Simulation summary

Formula & Symmetry & Case & Functional & Remark & Result \\
\hline
VWGe & P4/nmm, no. 129 & - & DFT (LDA) & - & DOS near E$_{F}$ (about ±0.2 eV) 0.991 states/eV per atom \\
Zr$_{2}$AgIn & P4/mmm, no. 123 & - & r2SCAN+rVV10 & - & DOS near E$_{F}$ (about ±0.2 eV) 0.768 states/eV per atom; average band velocity magnitude at E$_{F}$ 3.649 10⁵ m/s \\
IrAuSn$_{4}$ & P4/mmm, no. 123 & (1 0 1) face, d$_{slab}$ = 11.3 Å & r2SCAN+SOC & - & DOS near E$_{F}$ (about ±0.2 eV) 0.379 states/eV per atom \\
Ta$_{3}$NbRu$_{4}$ & I4/mmm, no. 139 & - & DFT (LDA) & - & DOS near E$_{F}$ (about ±0.2 eV) 0.833 states/eV per atom \\
SrPd$_{2}$In & R-3m, no. 166 & (10-10) face, d$_{slab}$ = 8.0 Å & DFT-r2SCAN & doubtful & DOS near E$_{F}$ (about ±0.2 eV) 0.361 states/eV per atom \\
PtNiAl2 & I-4m2 & - & DFT (LDA) & - & DOS near E$_{F}$ (about ±0.2 eV) 0.231 states/eV per atom; average band velocity magnitude at E$_{F}$ 7.961 10⁵ m/s; ΔE (vs. Fm-3m phase) 41.49 meV per atom; polycrystalline shear modulus in the Voigt-Reuss-Hill approximation 59.48 GPa; VRH Young's modulus 162.7 GPa; polycrystalline Poisson's ratio ν (Hill average) 0.367 \\
TiNb$_{2}$RuN$_{2}$ & Imm2, no. 44 & lattice parameters set to TiMo$_{2}$RuN$_{2}$ values & DFT-PBEsol & - & DOS near E$_{F}$ (about ±0.2 eV) 0.445 states/eV per atom; direction-averaged Drude plasma frequency 2.755 eV; ⟨ρλ⟩ (orientational average) 18.82 10⁻¹⁶ Ω m² \\
PtCo$_{3}$Al$_{4}$ & P4/mmm, no. 123 & - & WC & - & DOS near E$_{F}$ (about ±0.2 eV) 0.341 states/eV per atom \\
Mn$_{2}$CoZn & P4mm, no. 99 & - & HSE12s & - & DOS near E$_{F}$ (about ±0.2 eV) 0.263 states/eV per atom; spin polarization near the Fermi level -13.94 %; largest on-site spin moment 4.629 μ_B \\
CaZnSi & C2/m, no. 12 & lattice parameters set to CaZnAl values & DFT-HSE06 & - & DOS near E$_{F}$ (about ±0.2 eV) 0.221 states/eV per atom \\
CoPdSn$_{2}$ & P-3m1, no. 164 & - & DFT-PBEsol & - & DOS near E$_{F}$ (about ±0.2 eV) 0.569 states/eV per atom; average band velocity magnitude at E$_{F}$ 6.072 10⁵ m/s; polycrystalline shear modulus in the Voigt-Reuss-Hill approximation 47.10 GPa; VRH Young's modulus 126.2 GPa; elastic constant C$_{11}$ 167.7 GPa; elastic constant C$_{12}$ 117.8 GPa \\
TiAuZn$_{2}$ & F-43m, no. 216 & lattice parameters set to TiPdZn$_{2}$ values & DFT-HSE06 & - & DOS near E$_{F}$ (about ±0.2 eV) 0.370 states/eV per atom; average band velocity magnitude at E$_{F}$ 5.410 10⁵ m/s \\
Pd$_{7}$In & I4/mmm, no. 139 & [001] axis strained uniaxially by -3% & WC & - & DOS near E$_{F}$ (about ±0.2 eV) 1.279 states/eV per atom \\
YScInAl & F-43m & (110) surface, 7.5 Å film & DFT-PBEsol & - & DOS near E$_{F}$ (about ±0.2 eV) 1.169 states/eV per atom \\
trigonal barium disilicide & P-3m1, no. 164 & - & DFT (LDA) & - & DOS near E$_{F}$ (about ±0.2 eV) 0.363 states/eV per atom; average band velocity magnitude at E$_{F}$ 5.945 10⁵ m/s \\
MnFe$_{2}$CoNi$_{2}$ & P4/mmm, no. 123 & - & DFT-PBEsol & - & DOS near E$_{F}$ (about ±0.2 eV) 1.359 states/eV per atom; spin polarization near the Fermi level 15.62 %; polycrystalline shear modulus in the Voigt-Reuss-Hill approximation 107.6 GPa; VRH Young's modulus 269.8 GPa; elastic constant C$_{11}$ 363.9 GPa; elastic constant C$_{12}$ 31.21 GPa \\